First-principles data

crystal  theory  remark  result
TaB₂/H-terminated diamond (100) Schottky junction  r²SCAN with HSE06 band edges  this method failed its lab check  φBn 4.94 eV; φBp 0.35 eV
monolayer GeS/ZrN (100) interface  r²SCAN+rVV10 with HSE06 band edges  the sheet didn't stay whole; this method failed a lab check: a barrier's change between two contacts, against spectra  φBn 0.365 eV; φBp 2.03 eV
ScH₂/AlGaSb₂ (001) Schottky junction  r²SCAN with HSE06 band edges  this method failed its lab check  φBn 0.31 eV; φBp 0.54 eV
tetragonal NbPd₃ (001) on hexagonal WSe₂ (0001)  r²SCAN+rVV10 with HSE06 band edges  this method failed a lab check: a barrier's change between two metals on one substrate  φBn 0.667 eV; φBp 0.749 eV
Im-3m K(110) on Fm-3m K2S(110), fit 2  r²SCAN+rVV10 with HSE06 band edges  this method failed a lab check: a barrier's change between two metals on one substrate  φBn 0.777 eV; φBp 2.58 eV
tetragonal In (001) on cubic YPtSb (100)  r²SCAN+rVV10 with HSE06 band edges  this method failed a lab check: a barrier's change between two metals on one substrate  φBn 0.64 eV; φBp 0.00 eV
4H-SiC/a-Tm₀.₈Si₀.₂O₁.₃₇N₀.₁₅ interface  r²SCAN with hybrid band edges  a learned potential made the glass; this method failed a lab check: barrier for electrons; 4f levels left out  conduction-band offset ΔEc (Tm₀.₈Si₀.₂O₁.₃₇N₀.₁₅ relative to 4H-SiC) 0.434 eV
cubic Al (110) on cubic Bi₁₂SiO₂₀ (110), fit 3  r²SCAN+rVV10 with HSE06 band edges  this method failed a lab check: a barrier's change between two metals on one substrate  φBn 0.952 eV; φBp 2.42 eV